DFT (r2SCAN) gives cubic HHoO (F$\bar{4}$3m, No. 216) a density of 8.43 g/cm³ and an energy above competing phases of -31 meV/atom.
DFT (r2SCAN) predicts that NiAs-type RhTe has a density of 9.58 g/cm³, a cohesive energy of 4.20 eV/atom and a states at Fermi level of 0.58 per eV per atom.
DFT (r2SCAN) gives Sc3NbFe2Si4 (Cm) a density of 4.76 g/cm³, an energy above competing phases of 52 meV/atom, a cohesive energy of 5.31 eV/atom and a states at Fermi level of 0.51 per eV per atom.
r2SCAN+rVV10 predicts that tetragonal lithium manganese nitride (Li$_2$MnN$_2$) (I$\bar{4}$, No. 82) has a density of 3.01 g/cm³, an energy above competing phases of 143 meV/atom and a cohesive energy of 3.80 eV/atom.